First-principles data

compound; space group; system; functional; result
Co-Ni-Pt compound Co3Ni2Pt4; No. 12; -; DFT (r2SCAN); "J_s 0.92 T; spin polarization at E_F -65 %"
Mg2InSbN4; Pmn21; W on Sb's site; hybrid DFT (HSE06); "(+1/0) CTL above the VBM 2.21 eV; (+1/0) CTL below the CBM 0.03 eV"
ordered In0.5Ga0.5As0.5Sb0.5(010) slab; No. 8; 4.3 Å thick film; hybrid DFT (HSE06); surface electron affinity χ 3.5 eV
calcium platinum germanide (Ca10Pt7Ge3); No. 193; -; DFT (r2SCAN); "Ca 3d contribution to N(E_F) in states per eV per Ca atom 0.11; Pt 5d contribution to N(E_F) in states per eV per Pt atom 0.084; Ge 4s contribution to N(E_F) in states per eV per Ge atom 0.010; Ge 4p contribution to N(E_F) in states per eV per Ge atom 0.28"